First-principles data

compound; space group; method; result
Ti2NbMn3; P4/mmm; r2SCAN meta-GGA; "unit-cell volume (Z = 1) 80.58 Å³; volume per atom 13.43 Å³"
ZrTiS2Se2; C2/m, no. 12; r²SCAN+D3(BJ); "unit cell volume 271.0 Å³; number of formula units Z 2"